{"formula": "RuAcNaH6", "sg": "P3m1", "xc": "DFT (r2SCAN)", "hole mass (in the ab plane) [m_e]": 24, "hole mass (along c) [m_e]": 2.0}
{"formula": "K3Nb3O12B2", "sg": "P31m", "xc": "DFT (r2SCAN)", "hole mass (in the ab plane) [m_e]": 6.8, "hole mass (along c) [m_e]": 13}